AlBNP in P3m1
functional: PET-MAD-S 1.6 (machine-learned potential)
unit cell volume: 137.4 Å³
number of formula units Z: 3

Mo4InGeC2 in P-6m2, No. 187
functional: r2SCAN+SOC
unit cell volume (8 atoms): 111.8 Å³

Ag2AlGaSTe3 in P1
functional: DFT (r2SCAN)
unit cell volume: 224.5 Å³
number of formula units Z: 1

Na2MgGeO4 in C222_1, No. 20
functional: hybrid DFT (HSE06)
conventional cell volume (Z = 4): 439.4 Å³

Ba-Sn compound Ba3Sn2 in I4/mmm, No. 139
functional: r2SCAN+rVV10
unit-cell volume (10 atoms): 422.2 Å³

V2WIn in P4/mmm
functional: DFT (PBEsol)
unit-cell volume (Z = 1): 61.93 Å³
volume per atom: 15.48 Å³

Al8P5As3 in Pm, No. 6
functional: SevenNet-0+D3(BJ) (machine-learned potential)
unit-cell volume: 338.7 Å³
number of formula units Z: 1
volume per atom: 21.17 Å³

spinel ZnMn2O4
functional: r2SCAN+D3
cell volume V: 298.5 Å³
number of formula units Z: 4

La-Ag-Au compound La6Ag5Au in Cmmm, No. 65
functional: DFT (r2SCAN)
unit cell volume (Z = 2): 662.2 Å³

sodium thorium phosphide (Na2ThP2) in P-3m1, No. 164
functional: r2SCAN+SOC
unit cell volume: 122.7 Å³
number of atoms in the cell: 5
volume per atom: 24.55 Å³

cesium technetium iodide (Cs2TcI5) in P4/mmm, No. 123
functional: r2SCAN+rVV10
unit cell volume: 374.5 Å³
number of formula units Z: 1

cerium zirconium oxide (Ce3ZrO8) in P4/mmm, No. 123
functional: SevenNet-l3i5 (machine-learned potential)
cell volume V: 156.1 Å³
number of atoms in the cell: 12